Simulation summary

Formula & Space group & Method & K$_0$ [GPa] \\
\hline
SnSi5 & P3m1 & PET-MAD-S 1.6 (machine-learned potential) & 76 \\